formula & space group & functional & conventional cell volume (16 atoms) [Å³] \\
\hline
NaLi2P & Fm-3m & r²SCAN & 243.4 \\